First-principles data

RhSeCl (P63mc) was studied in r2SCAN+rVV10, where its cell volume V equals 124.9 Å³, its number of formula units Z equals 2 and its volume per atom equals 20.82 Å³.
Al₄AsSb₃ (I4̄2m) was studied in hybrid DFT (HSE06), where its cell volume V equals 441.8 Å³, its number of formula units Z equals 2 and its volume per atom equals 27.61 Å³.